First-principles data

Calculations on PtAgF$_{6}$ [P$\bar{1}$] with DFT (r2SCAN) yield a CBM effective mass of 13.00 m0.
Calculations on Cu$_{7}$Sr$_{2}$ [R$\bar{3}$m] with DFT (r2SCAN) yield an average Bader charge of Sr of 1.28 e and an average Bader charge of Cu of -0.36 e.
With DFT (r2SCAN), we obtain for AlIrNb$_{6}$ [Pm$\bar{3}$] (remark: metallic, and in good metals electrons carry most of the heat) a Wiedemann–Franz estimate of κ$_{e}$ at T = 300 K of 9.8 W/mK, a Pugh's ductility index (B/G) of 2.12, a longitudinal wave velocity of 5.90 km/s, a shear-wave speed c$_{s}$ of 3.18 km/s, an average sound velocity of 3.55 km/s, a Debye temperature θ$_{D}$ of 409 K and a κ$_{min}$ of 1.0 W/mK.
Calculations on GaCu$_{2}$Ca$_{2}$ [C2/c] with DFT (r2SCAN) yield an intraband plasma frequency of 3.58 eV, a root-mean-square Fermi velocity of 4.14 ×10⁵ m/s, a ρλ of 17.4 ×10⁻¹⁶ Ω m², a minimum plasma energy ħω_p of 2.91 eV, a highest plasma frequency ω$_{p}$ in any direction of 4.56 eV and an electrical resistivity times electron mean free path (ρ·λ) for transport along the best axis of 11.5 ×10⁻¹⁶ Ω m².
With DFT (r2SCAN), we obtain for PaBaLi$_{2}$F$_{8}$ [I$\bar{4}$] a magnitude of m$_{s}$(Pa) with SOC of 0.75 μ_B and a total spin moment M$_{spin}$ with spin–orbit coupling (SOC) of 0.93 μB per formula unit.
With DFT (r2SCAN), we obtain for TiErSi [P4/nmm] an intraband plasma frequency of 2.85 eV, a root-mean-square Fermi velocity of 3.94 ×10⁵ m/s, a ρλ of 24.6 ×10⁻¹⁶ Ω m², a minimum plasma energy ħω_p of 1.75 eV, a highest plasma frequency ω$_{p}$ in any direction of 3.26 eV and an electrical resistivity times electron mean free path (ρ·λ) for transport along the best axis of 19.0 ×10⁻¹⁶ Ω m².
With DFT (r2SCAN), we obtain for the (10$\bar{1}$) facet of α-neodymium metaborate (remark: 4f levels left out) an E$_{vac}$ − E$_{CBM}$ (semilocal DFT) of 0.76 eV and a surface semilocal ionization energy of 6.99 eV.
With hybrid DFT (HSE06), we obtain for Cr$_{4}$MnCuSe$_{8}$ [F$\bar{4}$3m] a calculated spin-resolved band gap (one channel) of 2.32 eV.